Computed values

[DFT-r2SCAN] tetragonal Al3AgPt4Y2 (No. 115): 4d-projected local density of states at the Fermi level per eV per yttrium atom = 0.75, 5d-projected local density of states at the Fermi level per eV per platinum atom = 0.18, 4d-projected local density of states at the Fermi level per eV per silver atom = 0.066, 3p-projected local density of states at the Fermi level per eV per aluminum atom = 0.43
[DFT-r2SCAN] hexagonal Ga3InAg3 (No. 194): 4d-projected local density of states at the Fermi level per eV per silver atom = 0.050, 5s-projected local density of states at the Fermi level per eV per indium atom = 0.12, 5p-projected local density of states at the Fermi level per eV per indium atom = 0.64, 4s-projected local density of states at the Fermi level per eV per gallium atom = 0.097, 4p-projected local density of states at the Fermi level per eV per gallium atom = 0.39
[DFT-r2SCAN] Ca2AlTiO6 (P21/c): 3d-projected local density of states at the Fermi level per eV per calcium atom = 0.054, 3p-projected local density of states at the Fermi level per eV per aluminum atom = 0.007, 3d-projected local density of states at the Fermi level per eV per titanium atom = 0.018, 2p-projected local density of states at the Fermi level per eV per oxygen atom = 0.63
[r2SCAN+U] tetragonal V7BaO9 (No. 123): 5d-projected local density of states at the Fermi level per eV per barium atom = 0.008, 3d-projected local density of states at the Fermi level per eV per vanadium atom = 0.29, 2p-projected local density of states at the Fermi level per eV per oxygen atom = 0.023
[DFT-r2SCAN] orthorhombic InBa (No. 51): 5d-projected local density of states at the Fermi level per eV per barium atom = 0.40, 5s-projected local density of states at the Fermi level per eV per indium atom = 0.026, 5p-projected local density of states at the Fermi level per eV per indium atom = 0.42
[DFT-r2SCAN] rhombohedral InZnPdBa (No. 160): 5d-projected local density of states at the Fermi level per eV per barium atom = 0.35, 4d-projected local density of states at the Fermi level per eV per palladium atom = 0.14, 3d-projected local density of states at the Fermi level per eV per zinc atom = 0.008, 5s-projected local density of states at the Fermi level per eV per indium atom = 0.036, 5p-projected local density of states at the Fermi level per eV per indium atom = 0.68
[DFT-r2SCAN] Mg4RuIrSn2 (P-6m2): 4d-projected local density of states at the Fermi level per eV per ruthenium atom = 1.21, 5d-projected local density of states at the Fermi level per eV per iridium atom = 0.65, 5s-projected local density of states at the Fermi level per eV per tin atom = 0.048, 5p-projected local density of states at the Fermi level per eV per tin atom = 0.73
[r2SCAN+rVV10] tetragonal Sr6Sb3O2 (No. 139): 4d-projected local density of states at the Fermi level per eV per strontium atom = 0.17, 5s-projected local density of states at the Fermi level per eV per antimony atom = 0.003, 5p-projected local density of states at the Fermi level per eV per antimony atom = 1.40, 2p-projected local density of states at the Fermi level per eV per oxygen atom = 0.080